{"compound": "Pt5InAs", "space_group": "P4/mmm", "method": "PBEsol + SOC", "plasma energy [eV]": 2.8, "root mean square Fermi speed [×10⁶ m/s]": 0.63, "states of both spins at Fermi level [per eV per atom]": 0.12, "electron phonon coupling lambda": 0.10, "transport electron phonon coupling": 0.11, "phonon energy below which half of the transport coupling lies [meV]": 10}
{"compound": "amorphous Si0.64Y0.3Ti0.06O1.85", "method": "a learned potential", "density [g/cm³]": 3.176, "number density [atoms/nm³]": 70.706, "mean coordination of the cations": 4.798}
{"compound": "grossular garnet Al2Ca3Si3O12", "system": "substitutional Li impurity at the Ca site", "method": "DD-RSH-CAM", "remark": "further charges may be stable", "transition level above valence band (0/-1) [eV]": 2.55, "transition level below conduction band (0/-1) [eV]": 6.63}
{"compound": "monoclinic WTaN2", "space_group": "C2/m, No. 12", "method": "r2SCAN", "density [g/cm³]": 14.01, "energy above competing phases [meV/atom]": 73, "cohesive energy [eV/atom]": 7.23, "states at Fermi level [per eV per atom]": 0.28}
{"compound": "trigonal Fe4SrBaO8", "space_group": "P-31m, No. 162", "system": "neutral Ba-site vacancy, Ba-rich", "method": "r2SCAN+U", "change of net moment [μB]": 0.0}
{"compound": "hexagonal GaNb4C3", "space_group": "P6_3/mmc, No. 194", "method": "r2SCAN", "resistivity at 300 K (a) [μΩ cm]": 30, "resistivity at 300 K (c) [μΩ cm]": 58}
{"compound": "triclinic WLuO4Cl", "space_group": "P-1, No. 2", "method": "r2SCAN", "elastic constant (C24) [GPa]": -2.6, "elastic constant (C25) [GPa]": 5.2, "elastic constant (C26) [GPa]": -15.4, "elastic constant (C34) [GPa]": -4.0, "elastic constant (C35) [GPa]": 6.2, "elastic constant (C36) [GPa]": 14.0}
{"compound": "monoclinic Ba3GeN", "space_group": "C2/m, No. 12", "method": "HSE06", "calculated least direct gap [eV]": 0.63, "calculated band gap with spin-orbit coupling [eV]": 0.40}
{"compound": "orthorhombic Al3Zn2Y3", "space_group": "Cmcm, No. 63", "method": "r2SCAN", "states at the Fermi level per eV per atom of its element (Y 4d)": 0.80, "states at the Fermi level per eV per atom of its element (Zn 3d)": 0.015, "states at the Fermi level per eV per atom of its element (Al 3p)": 0.28}
{"compound": "Sc8C3OS4", "space_group": "R-3m", "method": "PBEsol", "bulk modulus [GPa]": 136}
{"compound": "tetragonal PbYb", "space_group": "P4/mmm, No. 123", "method": "LDA", "remark": "doubtful", "density of states within about 0.2 eV of the Fermi level [states/eV per atom]": 0.418, "mean Fermi velocity [10⁵ m/s]": 9.343}
{"compound": "tetragonal Fe4TiHf3", "space_group": "P4/mmm, No. 123", "method": "r2SCAN", "elastic constant (C11) [GPa]": 329, "elastic constant (C12) [GPa]": 80.6, "elastic constant (C13) [GPa]": 82.8, "elastic constant (C33) [GPa]": 354, "elastic constant (C44) [GPa]": 72.5, "elastic constant (C66) [GPa]": 77.2}
{"compound": "cubic AuTi3H3", "space_group": "Pm-3n, No. 223", "method": "r2SCAN", "elastic constant (C11) [GPa]": 300, "elastic constant (C12) [GPa]": 76.5, "elastic constant (C44) [GPa]": 67.0}
{"compound": "tetragonal Hg3Dy2", "space_group": "I4/mmm, No. 139", "system": "(0 0 1) face", "method": "r2SCAN", "surface energy [J/m2]": 0.9}
{"compound": "Ba2NiZn2", "space_group": "R-3m", "method": "r2SCAN", "mean Bader charge (Ni) [e]": -0.66, "mean Bader charge (Zn) [e]": -0.30}
{"compound": "monoclinic C8H6AgN3O2", "space_group": "P2_1/c, No. 14", "method": "r2SCAN+rVV10", "field gradient Vzz (Ag) [×10²¹ V/m²]": -19.0, "field gradient's asymmetry (Ag)": 0.43}